DFT results

With DFT-r2SCAN, we obtain for IrZn4 (C2/c) a states at the Fermi level of 0.33 per eV per atom.
With r²SCAN+rVV10, we obtain for Bi3AsSe2 (C2/c) a states at the Fermi level of 0.50 per eV per atom.
Calculations on Sr₂Eu₂Bi₂O (I4/mmm, #139) with r²SCAN+rVV10 yield a states at the Fermi level of 0.066 per eV per atom.
With DFT-r2SCAN, we obtain for BaCu₃Zn (P2₁/m, #11) a states at the Fermi level of 0.49 per eV per atom.
Calculations on Ni₇In₂GaAs₂ (C2/m, #12) with DFT-r2SCAN yield a states at the Fermi level of 0.37 per eV per atom.
Calculations on Rh₄Pt (Immm, #71) with DFT-r2SCAN yield a states at the Fermi level of 1.36 per eV per atom.
With DFT-r2SCAN, we obtain for TiCrGeC (P3̄m1, #164) a states at the Fermi level of 0.37 per eV per atom.
Calculations on Sc₅Mg₂Ni₂Cu (P4/mbm, #127) with DFT-r2SCAN yield a states at the Fermi level of 0.63 per eV per atom.
Calculations on Mg₂RhAu₆ (C2/m, #12) with DFT-r2SCAN yield a states at the Fermi level of 0.35 per eV per atom.
With DFT-r2SCAN, we obtain for YCo2In5 (Immm) a states at the Fermi level of 0.47 per eV per atom.
Calculations on Pd₄Au₃In₄ (Immm, #71) with DFT-r2SCAN yield a states at the Fermi level of 0.28 per eV per atom.
With DFT-r2SCAN, we obtain for Zr₂Ta₄Al₃C₃ (C2/c, #15) a states at the Fermi level of 0.35 per eV per atom.
With DFT-r2SCAN, we obtain for Pd₈Ge₂P (C2/m, #12) a states at the Fermi level of 0.31 per eV per atom.
Calculations on Mg₄Au₂In₅ (P2/m, #10) with DFT-r2SCAN yield a states at the Fermi level of 0.31 per eV per atom.
Calculations on La₆RuSb₂ (P6̄2m, #189) with r²SCAN+rVV10 yield a states at the Fermi level of 0.78 per eV per atom.
With DFT-r2SCAN, we obtain for Ag₂InAl (P4/mmm, #123) a states at the Fermi level of 0.29 per eV per atom.
Calculations on Pt₅Al₃ (Pbam, #55) with DFT-r2SCAN yield a states at the Fermi level of 0.29 per eV per atom.
Calculations on Mn₂Se₃S (Pm, #6) with r²SCAN+rVV10 yield a states at the Fermi level of 0.23 per eV per atom.
With DFT-r2SCAN, we obtain for LaAl₃Ge₃ (R3̄, #148) a states at the Fermi level of 0.042 per eV per atom.
Calculations on Ti₆Pd₅Ge (Cmmm, #65) with DFT-r2SCAN yield a states at the Fermi level of 0.74 per eV per atom.
With DFT-r2SCAN, we obtain for ZrNbAg (P4/nmm, #129) a states at the Fermi level of 0.83 per eV per atom.
With DFT-r2SCAN, we obtain for La₄AuAl₁₂ (Im3̄m, #229) a states at the Fermi level of 0.39 per eV per atom.
Calculations on Mg₂GaAl₂ (Cmmm, #65) with DFT-r2SCAN yield a states at the Fermi level of 0.35 per eV per atom.
Calculations on La₆MgZn₂ (Immm, #71) with DFT-r2SCAN yield a states at the Fermi level of 1.28 per eV per atom.
With DFT-r2SCAN, we obtain for ZnGa₆Al (Amm2, #38) a states at the Fermi level of 0.30 per eV per atom.
Calculations on BaNiPu2S4 (Cmcm) with DFT-r2SCAN yield a states at the Fermi level of 0.11 per eV per atom.
With DFT-r2SCAN, we obtain for YCu₅Zn₇ (Imm2, #44) a states at the Fermi level of 0.46 per eV per atom.
Calculations on NbW₇ (P4/mmm, #123) with DFT-r2SCAN yield a states at the Fermi level of 0.32 per eV per atom.
With DFT-r2SCAN, we obtain for LaCuAl₄Ge₂ (R3̄m, #166) a states at the Fermi level of 0.18 per eV per atom.
With DFT-r2SCAN, we obtain for Co₃Ni₂Pt₄ (C2/m, #12) a states at the Fermi level of 0.69 per eV per atom.
With DFT-r2SCAN, we obtain for U2PH2S (P-3m1) a states at the Fermi level of 0.32 per eV per atom.
With DFT-r2SCAN, we obtain for LaZrS₃ (Cmcm, #63) a states at the Fermi level of 0.29 per eV per atom.